Computed values

Crystal & Space group & Case & experimental value & Method & Remark & Result \\
\hline
Mn6GePo4 & I4/mmm & - & - & r2SCAN+rVV10 & - & highest magnetic moment on any atom 4.23 Bohr magnetons; μ_0M 0.00 T; energetic preference for ferromagnetism over the lowest-lying alternative ordering -330 meV per magnetic atom \\
gamma-Fe2SiO4 & Fd-3m & - & - & Meep, on r2SCAN+U with the gap of HSE06 & - & wire grid polarizer contrast ratio at 248 nm 2.7 dB; wire-grid transmission for the passed polarisation at 248 nm 89 % \\
Zr3Sb2N2 & R-3m & - & - & r²SCAN & - & calculated density 6.92 g/cm3; energy relative to competing phases 157 meV/atom; D(E_F) 0.30 per eV per atom \\
YbClF & P4/nmm & temperature: 300 K & - & r²SCAN & - & lattice contribution to the thermal conductivity 2.8 W m⁻¹ K⁻¹; monoisotopic lattice thermal conductivity 2.8 W m⁻¹ K⁻¹; lattice thermal conductivity including grain-boundary scattering (100 nm grains) 2.1 W m⁻¹ K⁻¹; phononic thermal diffusivity 1.3 mm²/s; constant-volume volumetric heat capacity ρc_v 2.24 MJ/(m³ K); mode-heat-capacity-weighted average anharmonic linewidth as a percentage of frequency 3.4 \\
TiMo4 & C2/m & +2% equibiaxial strain in (010) & - & EAM (force field) & - & energy relative to the unstrained structure 14.35 meV/atom; average in-plane stress (σ_xx + σ_yy)/2 (tensile > 0) 6.927 GPa \\
CaSnIrO6 & P-31c & temperature: 300 K & - & r²SCAN & - & lattice thermal conductivity along the a axis 9.1 W m⁻¹ K⁻¹; lattice thermal conductivity along the b axis 9.1 W m⁻¹ K⁻¹; lattice thermal conductivity κ_l in the c direction 3.7 W m⁻¹ K⁻¹ \\
Cu10Zn & C2/m & - & - & r²SCAN & - & width of the photon-energy range with hyperbolic dispersion 0.00 eV; average interband contribution to Im(ε) in the 800–2500 nm range 3.1 \\
beta-nickel monoaluminide & - & - & a = 2.89 Å (CsCl type, phase in Cr-NiAl eutectic), density 5.9 g/cm³ (298 K) & r²SCAN & - & unit cell dimension a 2.862 angstrom; calculated density 6.071 g/cm3; mean distance to the closest neighbouring atom 2.478 angstrom; shortest interatomic distance involving Ni 2.478 angstrom \\
MnCu7 & Fm-3m & at 600 K & - & r²SCAN & - & cubic force at classical thermal amplitudes (% of harmonic) 27; percentage contribution of four-phonon processes to the scattering of heat-carrying phonons 23 \\
Na2HgPdF6 & P1 & - & - & r²SCAN & - & theoretical lowest direct bandgap 1.85 eV; theoretical band gap with SOC 1.74 eV \\
Ba20Ga5Rh7O44 & Pm & - & - & r²SCAN & - & Bader volume averaged over Ba sites 23.7 Å^3; Bader volume averaged over Ga sites 8.2 Å^3; Bader volume averaged over Rh sites 10.2 Å^3; Bader volume averaged over O sites 14.4 Å^3 \\
Mg3ZnS4 & P-43m & interstitial H, in the growth that favours it most & - & r2SCAN with HSE06 band edges & - & defect formation energy at mid-gap 1.72 eV \\
La3Au2Sn4 & C2/m & - & - & r²SCAN & - & Bader volume averaged over La sites 24.4 Å^3; Bader volume averaged over Au sites 29.3 Å^3; Bader volume averaged over Sn sites 30.5 Å^3 \\
Ti(10-10) on monoclinic ZrO2(110) & - & - & - & r2SCAN+rVV10 & - & shortest interatomic distance across the interface 2.06 angstrom; interface dipole potential 0.882 eV \\
Li14P2O3N6 & P-3 & - & - & r2SCAN+SOC & - & SOC-induced valence-band spin splitting 0.00 meV; valence-band spin-splitting constant 0.00 eV Å; magnitude of the conduction-band spin splitting 0.00 meV; coefficient α of the linear-in-k spin splitting in the conduction band 0.00 eV Å \\
Mg5In2Sn & I4/mmm & - & - & r²SCAN & - & L* 92; CIELAB red-green coordinate a* -1; CIELAB b* (+ yellow, − blue) -1; CIE 1976 a,b chroma 1 \\
AlPSe2S2 & P222 & - & - & r2SCAN+rVV10 & without LO-TO splitting & highest phonon wavenumber at q = 0 (without LO–TO splitting) 590 1/cm \\
Ba2TaAs3 & Cmcm & - & - & r2SCAN+rVV10 & - & g(E_F) 0.31 per eV per atom \\
IrPtCuAl & F-43m & - & - & RPA@r2SCAN & - & ΔE_f -0.56 eV/atom \\
Fr3Sb2Br9 & P-3m1 & - & - & HSE & - & theoretical lowest direct bandgap 2.42 eV; theoretical band gap with SOC 2.27 eV; theoretical lowest direct energy gap with spin–orbit effects 2.31 eV \\
amorphous Ge21Sn6Te38Se35 & - & - & - & r2SCAN+rVV10 & a learned potential made the glass & mass density (ρ) 4.95 g/cm3 \\
Sr3Ca2Pt2 & C2/m & - & - & r²SCAN & - & partial DOS of Sr 4d states at E_F per eV and Sr atom 0.35; partial DOS of Ca 3d states at E_F per eV and Ca atom 0.18; partial DOS of Pt 5d states at E_F per eV and Pt atom 0.053 \\
Bi3SbTe6 & P2_1/m & n-type carriers & - & HSE06+SOC & - & thermopower at 600 K for a doping level of 1e+19 cm⁻³ -361 μV K⁻¹; thermopower at 600 K for a doping level of 1e+20 cm⁻³ -176 μV K⁻¹; thermopower at 600 K for a doping level of 1e+21 cm⁻³ -41 μV K⁻¹ \\
bixbyite yttria & - & Ge_Y-Al_Y complex & - & r²SCAN & - & (+2/+1) CTL above the VBM 0.24 eV; (+1/-1) CTL above the VBM 2.85 eV \\
LiFe2Si & Fm-3m & - & - & PBEsol+SOC & - & net magnetic moment μ 0.59 μ_B/atom \\
W2MoAl & Ama2 & - & - & r²SCAN & - & partial DOS of W 5d states at E_F per eV and W atom 0.45; partial DOS of Mo 4d states at E_F per eV and Mo atom 0.54; partial DOS of Al 3p states at E_F per eV and Al atom 0.16 \\
SrNi2Ge & R-3m & - & - & GGA-PBEsol & - & θ_D from elastic constants 301.7 K \\
C38H12F10N4 & P-1 & - & - & r2SCAN+rVV10 & - & ΔE_hull 354 meV/atom; cohesion energy 5.67 eV/atom; calculated density 1.75 g/cm3 \\
Nb10C7 & C2/m & - & - & r²SCAN & - & resistivity × MFP, worst axis 30.9 ×10⁻¹⁶ Ω m² \\
Sc2TeSe2 & Immm & - & - & a thermal average over PBEsol's bands (fitted to HSE06's, with spin-orbit coupling) & - & hole transport effective mass m*_σ from HSE06 bands 0.255 m₀ \\
SrCa2Bi2 & P-3m1 & - & - & r2SCAN+rVV10 and r2SCAN & - & Frohlich constant for electrons 1.08; polaronic binding energy of a conduction electron 20 meV; electron-polaron mass m_pol 0.72 m₀; Fröhlich coupling constant α for holes 1.05; polaron binding energy for holes 19 meV; polaron-renormalized hole effective mass 0.51 m₀ \\
CdIn2GeN4 & Pmn21 & - & - & HSE & - & theoretical E_gap 1.39 eV \\